First-principles data

## monoclinic KSbP₂Se₆ (#4)
r2SCAN+rVV10 and r2SCAN results
Frohlich coupling strength for holes: 2.68
hole polaron stabilization energy: 50 meV
mean longitudinal optical phonon energy: 18 meV